Calculated properties

Au₄Cu₃Pt (Pmmm) / EAM (force field) / unit-cell volume (8 atoms) 117.5 Å³
Al₃CaNi₂ (P6/mmm) / DFT (PBE) / unit cell volume 98.82 Å³ / number of formula units Z 1 / volume per atom 16.47 Å³